DFT results

HSE06 gives YSc2In3S6 (space group #12) a volume of the conventional unit cell of 570.2 Å³, a number of atoms in the cell of 24 and a volume per atom of 23.76 Å³.
r²SCAN gives SiGe (space group #166) a cell volume (hexagonal axes) of 256.7 Å³, a number of formula units Z of 6 and a volume per atom of 21.39 Å³.
r²SCAN+rVV10 predicts that Ga3SbAs2 (space group I-4m2) has a volume of the unit cell (12 atoms) of 292.9 Å³ and a volume per atom of 24.41 Å³.
r²SCAN predicts that Y3InP2N2 (space group #123) has a unit cell volume of 149.6 Å³ and a number of atoms in the cell of 8.
r²SCAN predicts that La2TiPd3Ge4 (space group P-4m2) has a cell volume V of 198.0 Å³ and a number of formula units Z of 1.
SG4 predicts that CuIn3Sb2Se2 (space group P-4m2) has a unit cell volume of 231.7 Å³, a number of formula units Z of 1 and a volume per atom of 28.97 Å³.
GGA-PBEsol predicts that VNbO4 (space group #65) has a unit cell volume of 129.2 Å³, a number of atoms in the cell of 12 and a volume per atom of 10.77 Å³.
PET-OMat-S (machine-learned potential) predicts that Al2BN3 (space group I-4m2) has a cell volume of 107.8 Å³ and a number of formula units Z of 2.
GGA-PBEsol predicts that Rh3Ni (space group #221) has a cell volume of 51.56 Å³, a number of atoms in the cell of 4 and a volume per atom of 12.89 Å³.
SevenNet-l3i5 (machine-learned potential) gives Ba2SrRuS6 (space group #87) a conventional cell volume of 504.6 Å³, a number of atoms in the cell of 20 and a volume per atom of 25.23 Å³.
r²SCAN gives AgPd(IO3)3 (space group #2) a unit cell volume (28 atoms) of 441.3 Å³.
GGA-PBEsol predicts that TaVO5 (space group #65) has a volume of the unit cell (Z = 4) of 478.8 Å³ and a volume per atom of 17.10 Å³.
GFN1-xTB (tight binding) gives TaW3Se8 (space group P-6m2) a unit-cell volume (12 atoms) of 224.5 Å³.
vdW-DF2 gives Mg2HgBN3 (space group #139) a volume of the conventional unit cell (Z = 4) of 368.2 Å³.
r²SCAN predicts that In3Ga2N5 (space group #160) has a volume of the conventional unit cell (hexagonal axes) of 416.7 Å³ and a number of atoms in the cell of 30.
GGA-PBE predicts that gamma''-iron mononitride has a unit cell volume of 75.88 Å³ and a number of formula units Z of 4.
r²SCAN gives Sr2Ir2SnC (space group #71) a unit cell volume (12 atoms) of 279.7 Å³ and a volume per atom of 23.31 Å³.
MEAM (force field) gives Fe (iron) (space group #225) a unit cell volume (4 atoms) of 47.09 Å³ and a volume per atom of 11.77 Å³.
GGA-PBEsol predicts that Ca4O2TeSe (space group #38) has a unit cell volume (16 atoms) of 353.6 Å³.
r²SCAN predicts that LaY3Sc4Pt8 (space group #139) has a unit cell volume (Z = 2) of 634.5 Å³ and a volume per atom of 19.83 Å³.
r²SCAN gives InAl3Se2Te4 (space group #44) a cell volume V of 513.2 Å³ and a number of formula units Z of 2.
r²SCAN gives ZrTaSi2 (space group #47) a volume of the conventional unit cell of 67.24 Å³, a number of atoms in the cell of 4 and a volume per atom of 16.81 Å³.
HSE06 predicts that Cd2BeO3 (space group Cmc21) has a unit-cell volume of 289.4 Å³ and a number of atoms in the cell of 24.
r²SCAN gives LiBr (space group F-43m) a unit cell volume (8 atoms) of 202.4 Å³ and a volume per atom of 25.30 Å³.
rev-vdW-DF2 gives TaWN2 (space group #174) a unit-cell volume of 133.0 Å³ and a number of atoms in the cell of 12.
GGA-PBEsol gives Si4GeSn3 (space group #156) a unit cell volume (8 atoms) of 203.7 Å³ and a volume per atom of 25.46 Å³.
r²SCAN gives Cu2MnGeTe2S2 (space group #42) a unit-cell volume (32 atoms) of 735.4 Å³.
r²SCAN gives NaFe2Ni3 (space group #191) a unit cell volume of 82.68 Å³ and a number of formula units Z of 1.
rev-vdW-DF2 gives ReSSe (space group #160) a volume of the unit cell (hexagonal axes, 9 atoms) of 167.6 Å³.
r²SCAN predicts that NbCoNi2 (space group #38) has a unit cell volume (16 atoms) of 191.4 Å³.
PET-OMat-S (machine-learned potential) gives W2Nb (space group Cmmm) a conventional cell volume (12 atoms) of 201.4 Å³.
MACE-MPA-0+D3(BJ) (machine-learned potential) gives spinel cadmium gallate (space group #227) a cell volume V of 652.0 Å³ and a number of atoms in the cell of 56.